NdTbBr5 (P2_1/m, no. 11) by r²SCAN+rVV10 shifted to the HSE06 gap -> principal refractive index at 589 nm (14° from a) 1.83, real part of the refractive index for E ∥ b at 589 nm 2.02, principal index of refraction at λ = 589 nm with vibration direction 14° from c 2.25
RbScSn2F8 (P-1, no. 2) by r²SCAN shifted to the HSE06 gap -> refractive index at 589 nm for light polarized at 38° to b 1.62, principal refractive index at 589 nm (42° from a) 1.68, refractive index (589 nm, nearly ⊥ ab plane) 1.85
RbAsBr4 (Cmcm, no. 63) by r²SCAN+rVV10 shifted to the HSE06 gap -> refractive index na at 589 nm 2.48, real part of the refractive index for E ∥ b at 589 nm 2.41, n (E ∥ c, λ = 589 nm) 2.41
AgNiCoF6 (C2/c, no. 15) by r²SCAN+U shifted to the HSE06 gap -> principal index of refraction at λ = 589 nm with vibration direction 43° from c 0.82, principal refractive index at 589 nm (42° from a) 1.51, real part of the refractive index for E ∥ b at 589 nm 2.27
C18H8N2 (P2_1/c, no. 14) by r²SCAN+rVV10 shifted to the HSE06 gap -> principal refractive index at 589 nm (22° from a) 1.63, real part of the refractive index for E ∥ b at 589 nm 2.58, principal index of refraction at λ = 589 nm with vibration direction 34° from c 4.28
C11H10N4O3 (P-1, no. 2) by r²SCAN+rVV10 shifted to the HSE06 gap -> principal index of refraction at λ = 589 nm with vibration direction 55° from c 1.48, principal refractive index at 589 nm (31° from a) 1.93, principal index of refraction at λ = 589 nm with vibration direction 36° from c 1.95
C9H14BrCl3 (P-1, no. 2) by r²SCAN+rVV10 shifted to the HSE06 gap -> real part of the refractive index for E ∥ b at 589 nm 1.68, n (E ∥ c, λ = 589 nm) 1.72, n(589 nm) for E ⊥ bc 1.78
BaPrSn2S6 (Pmc2_1, no. 26) by r²SCAN shifted to the HSE06 gap -> refractive index na at 589 nm 2.95, real part of the refractive index for E ∥ b at 589 nm 2.96, n (E ∥ c, λ = 589 nm) 2.97
CaBi2HfO6 (R3, no. 146) by r²SCAN shifted to the HSE06 gap + spin-orbit coupling -> ordinary refractive index at 589 nm 2.38, n (E ∥ c, λ = 589 nm) 2.31
Li2HgCdF6 (Cm) by r²SCAN shifted to the HSE06 gap -> real part of the refractive index for E ∥ b at 589 nm 1.63, 589 nm index of refraction with vibration direction approximately normal to (100) 1.65, principal index of refraction at λ = 589 nm with vibration direction 9° from c 1.68
Rb2Ga2O(OH)6 (Aea2, no. 41) by r²SCAN shifted to the HSE06 gap -> refractive index na at 589 nm 1.57, real part of the refractive index for E ∥ b at 589 nm 1.58, n (E ∥ c, λ = 589 nm) 1.57
RbBa4Sb3O (I4/mcm, no. 140) by r²SCAN+rVV10 shifted to the HSE06 gap -> ordinary refractive index at 589 nm 3.31, n (E ∥ c, λ = 589 nm) 3.18
C6H5Ag2BrO5S (P2_1/c, no. 14) by r²SCAN+rVV10 shifted to the HSE06 gap -> real part of the refractive index for E ∥ b at 589 nm 1.84, principal refractive index at 589 nm (19° from a) 1.90, principal index of refraction at λ = 589 nm with vibration direction 31° from c 2.07
Fr2NiPo2 (Immm, no. 71) by r²SCAN shifted to the HSE06 gap + spin-orbit coupling -> refractive index na at 589 nm 4.33, real part of the refractive index for E ∥ b at 589 nm 3.44, n (E ∥ c, λ = 589 nm) 2.45
Tl2TeO2F4 (C2/m, no. 12) by r²SCAN+rVV10 shifted to the HSE06 gap -> principal index of refraction at λ = 589 nm with vibration direction 37° from c 1.87, real part of the refractive index for E ∥ b at 589 nm 1.96, principal refractive index at 589 nm (40° from a) 1.99
C15H12N6O3Zn (P-1) by r²SCAN+rVV10 shifted to the HSE06 gap -> principal refractive index at 589 nm (37° from a) 1.49, refractive index (589 nm, nearly ⊥ ab plane) 1.93, refractive index at 589 nm for light polarized at 41° to b 1.96
C15H16N2O4S (P-1, no. 2) by r²SCAN+rVV10 shifted to the HSE06 gap -> principal refractive index at 589 nm (14° from a) 1.72, refractive index (589 nm, nearly ⊥ ab plane) 1.76, refractive index at 589 nm for light polarized at 5° to b 1.81
Ag3PTe4 (Pmn2_1, no. 31) by r²SCAN+rVV10 shifted to the HSE06 gap -> refractive index na at 589 nm 3.58, real part of the refractive index for E ∥ b at 589 nm 3.19, n (E ∥ c, λ = 589 nm) 3.08
RbIBr4 (C2/c, no. 15) by r²SCAN+rVV10 shifted to the HSE06 gap -> principal index of refraction at λ = 589 nm with vibration direction 12° from c 2.28, real part of the refractive index for E ∥ b at 589 nm 2.47, principal refractive index at 589 nm (20° from a) 2.86
Ca3Mn2O6 (I4/mmm) by r²SCAN+U shifted to the HSE06 gap -> ordinary refractive index at 589 nm 2.14, n (E ∥ c, λ = 589 nm) 2.05
scandium hydroxide (Sc(OH)3) (R-3, no. 148) by r²SCAN shifted to the HSE06 gap -> ordinary refractive index at 589 nm 1.71, n (E ∥ c, λ = 589 nm) 1.72
InPS4 (I-4, no. 82) by r²SCAN shifted to the HSE06 gap -> ordinary refractive index at 589 nm 2.43, n (E ∥ c, λ = 589 nm) 2.38 [lab value: refractive index 2.3784 (at 577 nm, in the basal plane), refractive index 2.475 (at 546 nm, along c)]
KV6O11 (P2_1, no. 4) by r²SCAN+U shifted to the HSE06 gap -> principal refractive index at 589 nm (17° from a) 3.05, real part of the refractive index for E ∥ b at 589 nm 2.77, principal index of refraction at λ = 589 nm with vibration direction 46° from c 3.20
Tl2BaI4 (Cmmm, no. 65) by r²SCAN shifted to the HSE06 gap + spin-orbit coupling -> refractive index na at 589 nm 2.33, real part of the refractive index for E ∥ b at 589 nm 2.36, n (E ∥ c, λ = 589 nm) 2.41
RbNa2AuO2 (Pnnm, no. 58) by r²SCAN shifted to the HSE06 gap -> refractive index na at 589 nm 1.94, real part of the refractive index for E ∥ b at 589 nm 2.00, n (E ∥ c, λ = 589 nm) 1.87
AlAsS4 (P-42c, no. 112) by r²SCAN+rVV10 shifted to the HSE06 gap -> ordinary refractive index at 589 nm 2.36, n (E ∥ c, λ = 589 nm) 2.31
LiClF (P-1, no. 2) by r²SCAN+rVV10 shifted to the HSE06 gap -> principal refractive index at 589 nm (30° from a) 1.45, refractive index at 589 nm for light polarized at 26° to b 1.45, principal index of refraction at λ = 589 nm with vibration direction 24° from c 1.89
Na4MgH6 (Cc, no. 9) by r²SCAN shifted to the HSE06 gap -> principal index of refraction at λ = 589 nm with vibration direction 53° from c 1.69, real part of the refractive index for E ∥ b at 589 nm 1.70, principal refractive index at 589 nm (35° from a) 1.70
TlGa2UBr8 (P2/m, no. 10) by r²SCAN+rVV10 shifted to the HSE06 gap -> principal refractive index at 589 nm (33° from a) 1.69, principal index of refraction at λ = 589 nm with vibration direction 33° from c 2.04, real part of the refractive index for E ∥ b at 589 nm 2.22
NaMgScBr6 (P-31c) by r²SCAN+rVV10 shifted to the HSE06 gap -> ordinary refractive index at 589 nm 1.91, n (E ∥ c, λ = 589 nm) 1.89
KSnO2 (P-1, no. 2) by r²SCAN shifted to the HSE06 gap -> refractive index at 589 nm for light polarized at 32° to b 1.93, principal index of refraction at λ = 589 nm with vibration direction 38° from c 1.98, n(589 nm) for E ⊥ bc 2.02
C17H16O4 (P1) by r²SCAN+rVV10 shifted to the HSE06 gap -> principal refractive index at 589 nm (10° from a) 1.72, refractive index at 589 nm for light polarized at 26° to b 1.77, principal index of refraction at λ = 589 nm with vibration direction 6° from c 1.92